At the r2SCAN level, Fe$_2$RbS$_3$ (Cmcm) (absolute temperature 600 K) shows a grain-interior phonon thermal conductivity parallel to a at 100 nm grain size of 0.30 W/mK, a grain-interior phonon thermal conductivity parallel to b at 100 nm grain size of 0.21 W/mK and an intragrain lattice thermal conductivity along c for a grain size of 100 nm of 1.6 W/mK.

At the r2SCAN level, Al2TeO6 (P42/mnm) (at 600 K) shows a grain-interior phonon thermal conductivity parallel to a at 100 nm grain size of 9.2 W/mK, a grain-interior phonon thermal conductivity parallel to b at 100 nm grain size of 9.2 W/mK and an intragrain lattice thermal conductivity along c for a grain size of 100 nm of 10 W/mK.

According to r2SCAN+rVV10, ScInS3 (Cmc21) (at 600 K) has a grain-interior phonon thermal conductivity parallel to a at 100 nm grain size of 2.8 W/mK, a grain-interior phonon thermal conductivity parallel to b at 100 nm grain size of 0.45 W/mK and an intragrain lattice thermal conductivity along c for a grain size of 100 nm of 2.0 W/mK.

At the r2SCAN level, V$_2$S$_3$ (divanadium trisulfide) (P$\bar{1}$) (absolute temperature 300 K) shows a grain-interior phonon thermal conductivity parallel to a at 100 nm grain size of 0.82 W/mK, a grain-interior phonon thermal conductivity parallel to b at 100 nm grain size of 0.90 W/mK and an intragrain lattice thermal conductivity along c for a grain size of 100 nm of 0.94 W/mK.

At the r2SCAN level, orthorhombic manganese germanium nitride (absolute temperature 300 K) shows a grain-interior phonon thermal conductivity parallel to a at 100 nm grain size of 14 W/mK, a grain-interior phonon thermal conductivity parallel to b at 100 nm grain size of 13 W/mK and an intragrain lattice thermal conductivity along c for a grain size of 100 nm of 16 W/mK.

According to r2SCAN+rVV10, MoSeTe$_3$W (P$\bar{6}$m2) (absolute temperature 300 K) has a grain-interior phonon thermal conductivity parallel to a at 100 nm grain size of 14 W/mK, a grain-interior phonon thermal conductivity parallel to b at 100 nm grain size of 14 W/mK and an intragrain lattice thermal conductivity along c for a grain size of 100 nm of 0.37 W/mK.

At the r2SCAN+rVV10 level, P$_4$Si$_2$Sr$_3$ (C2/c) (absolute temperature 600 K) shows a grain-interior phonon thermal conductivity parallel to a at 100 nm grain size of 1.4 W/mK, a grain-interior phonon thermal conductivity parallel to b at 100 nm grain size of 1.2 W/mK and an intragrain lattice thermal conductivity along c for a grain size of 100 nm of 1.2 W/mK.

At the r2SCAN+rVV10 level, SbTeI (antimony telluride iodide) (C2/m) (absolute temperature 300 K) shows a grain-interior phonon thermal conductivity parallel to a at 100 nm grain size of 0.35 W/mK, a grain-interior phonon thermal conductivity parallel to b at 100 nm grain size of 2.0 W/mK and an intragrain lattice thermal conductivity along c for a grain size of 100 nm of 0.44 W/mK.

According to r2SCAN+rVV10, Br$_3$RhTe$_6$ (R$\bar{3}$c) (absolute temperature 300 K) has a grain-interior phonon thermal conductivity parallel to a at 100 nm grain size of 0.38 W/mK, a grain-interior phonon thermal conductivity parallel to b at 100 nm grain size of 0.38 W/mK and an intragrain lattice thermal conductivity along c for a grain size of 100 nm of 1.7 W/mK.

At the r2SCAN level, FO$_4$PZr (C2/c) (absolute temperature 600 K) shows a grain-interior phonon thermal conductivity parallel to a at 100 nm grain size of 2.9 W/mK, a grain-interior phonon thermal conductivity parallel to b at 100 nm grain size of 0.99 W/mK and an intragrain lattice thermal conductivity along c for a grain size of 100 nm of 2.7 W/mK.

At the r2SCAN+U level, BiCrO$_6$Sb (P4$_2$nm) (absolute temperature 300 K) shows a grain-interior phonon thermal conductivity parallel to a at 100 nm grain size of 5.5 W/mK, a grain-interior phonon thermal conductivity parallel to b at 100 nm grain size of 5.5 W/mK and an intragrain lattice thermal conductivity along c for a grain size of 100 nm of 4.4 W/mK.

According to r2SCAN+rVV10, IrO$_6$Pt$_2$ (C2/m) (absolute temperature 300 K) has a grain-interior phonon thermal conductivity parallel to a at 100 nm grain size of 36 W/mK, a grain-interior phonon thermal conductivity parallel to b at 100 nm grain size of 65 W/mK and an intragrain lattice thermal conductivity along c for a grain size of 100 nm of 29 W/mK.

According to r2SCAN, AuLi$_3$S$_2$ (Ibam) (absolute temperature 300 K) has a grain-interior phonon thermal conductivity parallel to a at 100 nm grain size of 2.0 W/mK, a grain-interior phonon thermal conductivity parallel to b at 100 nm grain size of 1.7 W/mK and an intragrain lattice thermal conductivity along c for a grain size of 100 nm of 2.4 W/mK.

According to r2SCAN, CuO$_3$Y (Pnma) (absolute temperature 600 K) has a grain-interior phonon thermal conductivity parallel to a at 100 nm grain size of 2.4 W/mK, a grain-interior phonon thermal conductivity parallel to b at 100 nm grain size of 5.6 W/mK and an intragrain lattice thermal conductivity along c for a grain size of 100 nm of 3.4 W/mK.

At the r2SCAN level, Cr$_3$Mg$_2$S$_8$Y (R$\bar{3}$m) (absolute temperature 300 K) shows a grain-interior phonon thermal conductivity parallel to a at 100 nm grain size of 5.8 W/mK, a grain-interior phonon thermal conductivity parallel to b at 100 nm grain size of 5.8 W/mK and an intragrain lattice thermal conductivity along c for a grain size of 100 nm of 6.0 W/mK.

At the r2SCAN level, O6PdTeZn (P-31c, #163) (temperature: 600 K) shows a grain-interior phonon thermal conductivity parallel to a at 100 nm grain size of 4.0 W/mK, a grain-interior phonon thermal conductivity parallel to b at 100 nm grain size of 4.0 W/mK and an intragrain lattice thermal conductivity along c for a grain size of 100 nm of 2.3 W/mK.